The DFT code (rVV10) run on Zn-MOF-74 with Ni substituted at 1 of the six metal sites and H on the linker rings finished: magnitude of the PH3 adsorption energy = 89.4 kJ mol⁻¹, magnitude of the CO2 adsorption energy = 43.4 kJ mol⁻¹, largest included sphere diameter = 11.5 Å, pore-limiting diameter (PLD) = 11 Å